Task: estimate the r2SCAN meta-GGA result for PdZnAg2F6 in No. 14.
Answer: elastic stiffness constant C46 8.1 GPa

Q: What does r2SCAN meta-GGA give for VWB3 in Cmcm?
A: The elastic stiffness constant C11 is 537 GPa, the elastic stiffness constant C12 is 210 GPa, the elastic stiffness constant C13 is 155 GPa, the elastic stiffness constant C22 is 612 GPa, the elastic stiffness constant C23 is 191 GPa and the elastic stiffness constant C33 is 659 GPa.

Task: estimate the r2SCAN meta-GGA result for BiZr2P in No. 194.
Answer: elastic stiffness constant C11 175 GPa, elastic stiffness constant C12 69.9 GPa, elastic stiffness constant C13 84.5 GPa, elastic stiffness constant C33 190 GPa and elastic stiffness constant C44 100 GPa

Task: estimate the r2SCAN+rVV10 result for C12H7Br3O in No. 2.
Answer: elastic stiffness constant C24 2.0 GPa, elastic stiffness constant C25 -1.8 GPa, elastic stiffness constant C26 0.0 GPa, elastic stiffness constant C34 -0.2 GPa, elastic stiffness constant C35 0.5 GPa and elastic stiffness constant C36 -3.5 GPa

Q: What does r2SCAN+rVV10 give for Ba6RhPd in C2/m?
A: The elastic stiffness constant C44 is 6.1 GPa, the elastic stiffness constant C55 is 11.4 GPa, the elastic stiffness constant C66 is 6.8 GPa, the elastic stiffness constant C15 is -1.9 GPa, the elastic stiffness constant C25 is 0.0 GPa and the elastic stiffness constant C35 is -0.6 GPa.

Task: estimate the r2SCAN meta-GGA result for Mg2Ni3IrSi4 in P-4m2.
Answer: elastic stiffness constant C11 211 GPa, elastic stiffness constant C12 110 GPa, elastic stiffness constant C13 117 GPa, elastic stiffness constant C33 251 GPa, elastic stiffness constant C44 51.2 GPa and elastic stiffness constant C66 78.8 GPa

Task: estimate the r2SCAN+rVV10 result for C14H11DyN2O11 in P-1.
Answer: elastic stiffness constant C24 -7.1 GPa, elastic stiffness constant C25 2.1 GPa, elastic stiffness constant C26 -3.2 GPa, elastic stiffness constant C34 -5.1 GPa, elastic stiffness constant C35 -0.6 GPa and elastic stiffness constant C36 -3.1 GPa

Task: estimate the r2SCAN meta-GGA result for NbTaHf2Ge2 in No. 71.
Answer: elastic stiffness constant C11 215 GPa, elastic stiffness constant C12 171 GPa, elastic stiffness constant C13 90.8 GPa, elastic stiffness constant C22 211 GPa, elastic stiffness constant C23 96.8 GPa and elastic stiffness constant C33 327 GPa

Q: What does r2SCAN meta-GGA give for LuMo6S8 in R-3?
A: The elastic stiffness constant C15 is 6.8 GPa.

Q: What does r2SCAN meta-GGA give for CuAgAu in C2/m?
A: The elastic stiffness constant C46 is -12.0 GPa.

Task: estimate the r2SCAN+U result for VCaSrF6 in No. 163.
Answer: elastic stiffness constant C11 99.2 GPa, elastic stiffness constant C12 57.9 GPa, elastic stiffness constant C13 55.0 GPa, elastic stiffness constant C33 62.1 GPa, elastic stiffness constant C44 36.9 GPa and elastic stiffness constant C15 5.1 GPa

Task: estimate the r2SCAN meta-GGA result for Hf2S3 in No. 12.
Answer: elastic stiffness constant C11 172 GPa, elastic stiffness constant C12 44.1 GPa, elastic stiffness constant C13 61.4 GPa, elastic stiffness constant C22 177 GPa, elastic stiffness constant C23 63.1 GPa and elastic stiffness constant C33 137 GPa

Task: estimate the r2SCAN+rVV10 result for Ag2ZnSnTeS3 in Cm.
Answer: elastic stiffness constant C11 90.2 GPa, elastic stiffness constant C12 29.8 GPa, elastic stiffness constant C13 54.2 GPa, elastic stiffness constant C22 89.2 GPa, elastic stiffness constant C23 47.8 GPa and elastic stiffness constant C33 81.9 GPa

Q: What does r2SCAN+rVV10 give for FeY7I12 in No. 148?
A: The elastic stiffness constant C11 is 43.1 GPa, the elastic stiffness constant C12 is 12.5 GPa, the elastic stiffness constant C13 is 11.3 GPa, the elastic stiffness constant C33 is 40.0 GPa, the elastic stiffness constant C44 is 13.5 GPa and the elastic stiffness constant C14 is 2.4 GPa.

Q: What does r2SCAN meta-GGA give for RhMnSi in No. 62?
A: The elastic stiffness constant C44 is 97.4 GPa, the elastic stiffness constant C55 is 77.9 GPa and the elastic stiffness constant C66 is 101 GPa.

Task: estimate the r2SCAN meta-GGA result for Ag3PtCa4 in No. 6.
Answer: elastic stiffness constant C44 27.2 GPa, elastic stiffness constant C55 18.6 GPa, elastic stiffness constant C66 27.4 GPa, elastic stiffness constant C15 0.1 GPa, elastic stiffness constant C25 1.0 GPa and elastic stiffness constant C35 -1.5 GPa

Q: What does r2SCAN meta-GGA give for Ag6BiF12 in P-1?
A: The elastic stiffness constant C24 is -3.0 GPa, the elastic stiffness constant C25 is -0.5 GPa, the elastic stiffness constant C26 is 3.0 GPa, the elastic stiffness constant C34 is -3.2 GPa, the elastic stiffness constant C35 is 0.4 GPa and the elastic stiffness constant C36 is 1.9 GPa.

Q: What does r2SCAN meta-GGA give for RhNiCa in No. 74?
A: The elastic stiffness constant C44 is 57.6 GPa, the elastic stiffness constant C55 is 68.8 GPa and the elastic stiffness constant C66 is 43.8 GPa.

Q: What does r2SCAN meta-GGA give for Nb2Nd4Na2K2O13 in No. 15?
A: The elastic stiffness constant C11 is 132 GPa, the elastic stiffness constant C12 is 52.6 GPa, the elastic stiffness constant C13 is 62.1 GPa, the elastic stiffness constant C22 is 196 GPa, the elastic stiffness constant C23 is 49.8 GPa and the elastic stiffness constant C33 is 161 GPa.

Q: What does r2SCAN meta-GGA give for Nb2TaMg2O8 in No. 2?
A: The elastic stiffness constant C45 is 9.5 GPa, the elastic stiffness constant C46 is 6.3 GPa and the elastic stiffness constant C56 is 4.6 GPa.

Task: estimate the r2SCAN+rVV10 result for ZrLa3Sb5 in No. 193.
Answer: elastic stiffness constant C11 118 GPa, elastic stiffness constant C12 46.1 GPa, elastic stiffness constant C13 37.0 GPa, elastic stiffness constant C33 121 GPa and elastic stiffness constant C44 35.5 GPa

Q: What does r2SCAN+rVV10 give for AuKBr2Cl2 in No. 15?
A: The elastic stiffness constant C44 is 18.2 GPa, the elastic stiffness constant C55 is 6.2 GPa, the elastic stiffness constant C66 is 6.1 GPa, the elastic stiffness constant C15 is 3.3 GPa, the elastic stiffness constant C25 is -0.7 GPa and the elastic stiffness constant C35 is -1.7 GPa.

Task: estimate the r2SCAN+rVV10 result for Ca2PBr in R-3m.
Answer: elastic stiffness constant C11 84.0 GPa, elastic stiffness constant C12 23.3 GPa, elastic stiffness constant C13 21.9 GPa, elastic stiffness constant C33 61.5 GPa, elastic stiffness constant C44 23.1 GPa and elastic stiffness constant C14 1.5 GPa

Q: What does r2SCAN meta-GGA give for RuMgLa2O6 in No. 148?
A: The elastic stiffness constant C11 is 284 GPa, the elastic stiffness constant C12 is 125 GPa, the elastic stiffness constant C13 is 108 GPa, the elastic stiffness constant C33 is 255 GPa, the elastic stiffness constant C44 is 65.5 GPa and the elastic stiffness constant C14 is 1.1 GPa.

Task: estimate the r2SCAN+rVV10 result for C12H13NOS in No. 4.
Answer: elastic stiffness constant C11 16.8 GPa, elastic stiffness constant C12 8.5 GPa, elastic stiffness constant C13 10.3 GPa, elastic stiffness constant C22 12.4 GPa, elastic stiffness constant C23 6.8 GPa and elastic stiffness constant C33 17.6 GPa

Task: estimate the r2SCAN meta-GGA result for Ga3PtLa3 in No. 12.
Answer: elastic stiffness constant C44 28.1 GPa, elastic stiffness constant C55 15.3 GPa, elastic stiffness constant C66 12.7 GPa, elastic stiffness constant C15 -3.5 GPa, elastic stiffness constant C25 6.2 GPa and elastic stiffness constant C35 3.4 GPa

Task: estimate the r2SCAN meta-GGA result for Bi6MgO16S2 in No. 5.
Answer: elastic stiffness constant C11 65.9 GPa, elastic stiffness constant C12 24.7 GPa, elastic stiffness constant C13 39.8 GPa, elastic stiffness constant C22 101 GPa, elastic stiffness constant C23 24.5 GPa and elastic stiffness constant C33 105 GPa

Q: What does r2SCAN+U give for cerium gallate in No. 62?
A: The elastic stiffness constant C44 is 89.3 GPa, the elastic stiffness constant C55 is 74.0 GPa and the elastic stiffness constant C66 is 104 GPa.

Task: estimate the r2SCAN meta-GGA result for molybdenum(VI) oxide in No. 2.
Answer: elastic stiffness constant C45 0.9 GPa, elastic stiffness constant C46 3.1 GPa and elastic stiffness constant C56 -2.3 GPa

Task: estimate the PBEsol+U result for FeCuP2O7 in No. 1.
Answer: elastic stiffness constant C46 5.4 GPa

Task: estimate the r2SCAN meta-GGA result for Zn3MgO4 in No. 8.
Answer: elastic stiffness constant C46 0.0 GPa

Q: What does r2SCAN meta-GGA give for Y3Pt4Al7 in C2/m?
A: The elastic stiffness constant C44 is 74.6 GPa, the elastic stiffness constant C55 is 35.7 GPa, the elastic stiffness constant C66 is 50.2 GPa, the elastic stiffness constant C15 is -7.5 GPa, the elastic stiffness constant C25 is -3.2 GPa and the elastic stiffness constant C35 is 2.1 GPa.